Simulation summary

TiAuAl (Immm, No. 71); rSCAN; E_form -0.5 eV/atom
ScTa₂C₃ (Immm, No. 71); r2SCAN; G-modulus 217 GPa; modulus of elasticity 519 GPa
Ca2Te7O16 (C2); HSE06; calculated energy band gap 4.1 eV
Li₃Ho₃ZrS₈ (R3̄m, No. 166); r2SCAN shifted to the HSE06 gap (remark: 4f levels left out); calculated offset of the absorption onset above the band gap 0.33 eV; absorption threshold for vertical transitions at α = 10 μm⁻¹ 3.48 eV; direct-transition absorption coefficient α(589 nm) 0.00 per μm; ideal solar cell efficiency for a 0.5 μm thick absorber with direct absorption only 7.0 %
ordered Mn₂Ge₀.₅Si₀.₅C (P6̄m2, No. 187); r2SCAN; V_zz(C) 0.49 ×10²¹ V/m²; EFG asymmetry (C) 0.00
CoB₂SnO₆ (R3̄, No. 148), point defect Sb_{Sn}, 1/4 substitution; PBEsol (remark: doubtful: the moment doesn't fit the electron count, so bands are partly filled on this k-mesh); cell spin magnetic moment 12.86 μB; largest atomic spin magnetic moment 2.630 μB
AlVO₄ (P1̄, No. 2); r2SCAN; bulk modulus divided by modulus of rigidity 2.02; v_l 7.79 km s⁻¹; S-wave velocity V_S 4.26 km s⁻¹; Debye-averaged speed of sound 4.75 km s⁻¹; Θ_D 621 K; glass limit of κ_lat 1.8 W m-1 K-1
MgNi₂IrB (P4/mmm, No. 123); r2SCAN; interband ε_2 at 3 eV 9.4; interband ε_2 at 5 eV 6.1
Fr₂ZrW₃O₁₂ (C2, No. 5), point defect v_{O}, 4c position, (x, y, z) = (0.13, 0.69, 0.69); r2SCAN with HSE06 band edges (remark: further charges may be stable); number of unpaired electrons (q = +2) 0.00; number of unpaired electrons (q = +1) 1
CuGa₃P₂Se₂ (P4̄m2, No. 115); r2SCAN; CBM effective mass 0.14 m_e
In₆S₇ (P2₁/m, No. 11), point defect N_{S}, Wyck. 2e, frac. coords 0.56 0.25 0.59, defect's lowest-energy growth limit; r2SCAN with HSE06 band edges (remark: further charges may be stable); formation energy at the VBM for charge state +2 2.07 eV; formation energy at the VBM for charge state +1 2.15 eV; formation energy at the VBM for charge state 0 2.67 eV; formation energy at the VBM for charge state -1 2.69 eV
Pd₃VTe₄ (R3m, No. 160); r2SCAN+rVV10; small-sphere absorption in water over the 400–700 nm range 18 μm²/μm³; small-sphere absorption in water over the 700–1350 nm range 7.6 μm²/μm³